Simulation summary

When Al₄ZrSiO₁₀ (Amm2) is calculated with DFT (r2SCAN), the ρ is 3.953 g/cc, the average nearest-neighbor distance is 1.824 Å, the lattice parameter a is 9.796 Å, the unit cell dimension b is 3.548 Å, the unit-cell parameter c is 9.362 Å and the avg. distance from Si to its 6 NNs is 1.821 Å.
When brownmillerite Sr₂Fe₂O₅ (Ima2) is calculated with DFT (r2SCAN), the ρ is 5.02 g/cc, the E_compound − E_competing phases is -7 meV atom⁻¹ and the crystal binding energy relative to isolated atoms is 5.40 eV per atom.
When TiV₃Zn₂C₂ (P3m1) is calculated with DFT (r2SCAN), the ρ is 6.00 g/cc, the E_compound − E_competing phases is 43 meV atom⁻¹ and the electronic density of states at the Fermi level N(EF) is 0.66 per eV per atom.
When Mg₂MoO₅ (C2/m) is calculated with DFT (r2SCAN), the ρ is 3.33 g/cc, the E_compound − E_competing phases is 61 meV atom⁻¹ and the crystal binding energy relative to isolated atoms is 5.46 eV per atom.